NbAu8Al2 (C2/m)
functional: r2SCAN
shortest Au–Al distance: 2.67 Å
shortest Nb–Au distance: 2.84 Å